MACE-MPA-0 (machine-learned potential) predicts that Na3AuO (Pm-3m) has a bulk modulus B_0 of 35 GPa.
DFT-r2SCAN gives ordered Sn0.25Si0.75 (R3m, #160) an atomic volume of 23.5 Å³/atom.
DFT-r2SCAN predicts that Hf2Pd6Au (C2/m, #12) has an unscreened plasma energy of the conduction electrons of 3.55 eV, a lowest unscreened intraband plasma energy over electric-field directions of 3.36 eV, an opaque-surface solar absorptance α_sol of 46 %, a visible transmittance T_vis at a film thickness of 10 nm of 22 %, a hyperbolic window width of 0.00 eV and an average interband contribution to Im(ε) in the 800–2500 nm range of 28.
HSE06 + SOC gives valence-band holes in strontium zinc oxide (Pna21, #33) (remark: The holes are so heavy that they may hop rather than move in bands, which the calculation assumes) a Seebeck coefficient S at T = 600 K and doping concentration 1e+18 cm⁻³ of 863 uV/K, a Seebeck coefficient S at T = 600 K and doping concentration 1e+19 cm⁻³ of 665 uV/K, a Seebeck coefficient S at T = 600 K and doping concentration 1e+20 cm⁻³ of 466 uV/K and a Seebeck coefficient S at T = 600 K and doping concentration 1e+21 cm⁻³ of 268 uV/K.